With GGA-PBEsol, we obtain for Pt substituting for V in A15 V3Pd in Pm-3n (1 in 24) a near-Fermi-level density of states (DOS, window half-width ≈ 0.4 eV) of 1.242 states/eV per atom.

Calculations on Lu at the Mo position in D019 Ir3Mo (1-in-6 replacement) with LDA yield a near-Fermi-level density of states (DOS, window half-width ≈ 0.4 eV) of 0.554 states/eV per atom.

With MS0, we obtain for intermetallic Nb2Mn2FeAl in Cmcm, orthorhombic a near-Fermi-level density of states (DOS, window half-width ≈ 0.4 eV) of 0.687 states/eV per atom, a near-EF spin polarization of 24.86 % and a highest spin moment of any atom of 1.840 Bohr magnetons.

With rVV10, we obtain for Mo2NbSnS8 (molybdenum niobium tin sulfide) in Amm2, orthorhombic (uniaxially strained by -0.8% along [001]) a near-Fermi-level density of states (DOS, window half-width ≈ 0.4 eV) of 0.458 states/eV per atom, a strain-induced change in total energy of 0.358 meV per atom and a uniaxial stress σ (positive in tension) of -0.734 GPa.

With GGA-PBEsol, we obtain for a neutral vacancy on the N sublattice (site 3 of 3) in Zr4N3 (zirconium nitride) in R3m, rhombohedral (supercell of 28 atoms) a near-Fermi-level density of states (DOS, window half-width ≈ 0.4 eV) of 0.494 states/eV per atom.

Calculations on neutral Ti on the Zr site (site 3 of 3) in Zr5TiN6 (zirconium titanium nitride) in C2/m, monoclinic (supercell of 36 atoms) with r²SCAN+SOC yield a near-Fermi-level density of states (DOS, window half-width ≈ 0.4 eV) of 0.386 states/eV per atom.

Calculations on intermetallic Nb4CoPt3Al4 in Pm, monoclinic with GGA-PBEsol yield a near-Fermi-level density of states (DOS, window half-width ≈ 0.4 eV) of 0.627 states/eV per atom.

Calculations on CoNiGe4 in Fmmm with SOGGA yield a near-Fermi-level density of states (DOS, window half-width ≈ 0.4 eV) of 0.401 states/eV per atom.